Task: estimate the r2SCAN meta-GGA result for barium indium germanide (Ba3In4Ge2) (C2/m, #12).
Answer: mean Bader charge (Ba) 1.25 e, mean Bader charge (In) -0.42 e and mean Bader charge (Ge) -1.03 e

Task: estimate the r2SCAN+rVV10 result for barium lanthanum telluride (BaLa2Te4) (Cmcm, #63).
Answer: field gradient Vzz (Ba) 7.20 ×10²¹ V/m², field gradient's asymmetry (Ba) 0.35, quadrupole coupling size (Ba) 41.1 MHz, highest NQR line (Ba) 21.0 MHz, field gradient Vzz (La) -5.30 ×10²¹ V/m² and field gradient's asymmetry (La) 0.35